DFT results

Compound & Space group & Method & Energy at which optical absorption first reaches 10 per micrometre [eV] & Spectral reflectance at 589 nm [%] & n(589 nm) & k (589 nm) & n(193 nm) & k (193 nm) \\
\hline
Mg4SSe2Te & Ama2 & GW (G0W0 from HSE06) & 5.352 & 12.45 & 2.090 & 0.000 & 3.274 & 1.283 \\